DFT results

Ti<sub>4</sub>MnCo (No. 123) was studied in r2SCAN, where its real dielectric function ε<sub>1</sub>(633 nm) equals 0.56 and its ε″(633 nm) equals 24.
Within r2SCAN+rVV10, Ba2H2Se (P-3m1) is found to have an rms vibrational amplitude of barium along a single axis at T = 298 K of 0.106 angstrom, an rms vibrational amplitude of hydrogen along a single axis at T = 298 K of 0.181 angstrom and an rms vibrational amplitude of selenium along a single axis at T = 298 K of 0.109 angstrom.
GaAlPAs (No. 156) (biaxial ε<sub>∥</sub> = +3%, (0001) plane) was studied in BEEF-vdW, where its V/N equals 23.5 A^3/atom.
AlPaVO<sub>6</sub> (No. 149) was studied in r2SCAN, where its EFG tensor eigenvalue V<sub>zz</sub> for Al equals -0.49 ×10²¹ V/m², its η<sub>Q</sub>(Al) equals 0.74, its Al quadrupolar coupling constant C<sub>Q</sub> (absolute value) equals 1.73 MHz, its highest nuclear quadrupole resonance frequency of aluminum equals 0.478 MHz, its EFG tensor eigenvalue V<sub>zz</sub> for V equals 6.04 ×10²¹ V/m² and its η<sub>Q</sub>(V) equals 0.15.
silinaite (NaLiSi<sub>2</sub>O<sub>5</sub>·2H<sub>2</sub>O) was studied in r2SCAN, where its highest polar longitudinal optical phonon frequency equals 3644 1/cm.
P-type conduction in wurtzite Ge<sub>0.5</sub>Si<sub>0.5</sub> was studied in HSE06 with spin–orbit coupling, where its thermoelectric power (TEP) at 900 K with doping of 1e+18 per cubic centimetre equals 379 μV K⁻¹, its thermoelectric power (TEP) at 900 K with doping of 1e+19 per cubic centimetre equals 356 μV K⁻¹ and its thermoelectric power (TEP) at 900 K with doping of 1e+20 per cubic centimetre equals 183 μV K⁻¹.
Within r2SCAN+D3(BJ), CO<sub>2</sub> (No. 60) is found to have an E − E(P42/mnm) of 4.55 meV per atom.
Fe<sub>9</sub>Al<sub>15</sub>O<sub>32</sub> (No. 5) was studied in r2SCAN+U, where its valence-band separation E<sub>v1</sub> − E<sub>v2</sub> within the VBM spin channel equals 0.00 eV.
Within r2SCAN, RbPuNbO<sub>6</sub> (No. 5) is found to have a m<sub>e</sub>*[100] of 27 m₀ and a conduction-band effective mass along b of 29 m₀.
a tetragonal SnF<sub>4</sub>(001)/tetragonal AgGaS<sub>2</sub>(101) junction was studied in r2SCAN+rVV10, where its work of separation W<sub>sep</sub> equals 0.189 J m-2, its shortest distance across the interface equals 2.57 angstrom and its interface dipole Δ equals 1.30 eV.
T′-phase Nd<sub>2</sub>CuO<sub>4</sub> was studied in BEEF-vdW (remark: 4f moments left out), where its magnetic moment per atom equals 0.02 Bohr magnetons per atom.
Mg<sub>31</sub>MnO<sub>32</sub> (No. 221) was studied in r2SCAN0, where its calculated band gap E<sub>g</sub> equals 6.05 eV.